Within PBE+U, Li2Ni2MnO6 (C2, No. 5) (remark: another spin order may be lower) is found to have a magnetic moment of 5.00 μB/formula unit.